- NaBiW2O8 in C2/m: PBEsol cell volume V 636.0 Å³, number of formula units Z 4, volume per atom 13.25 Å³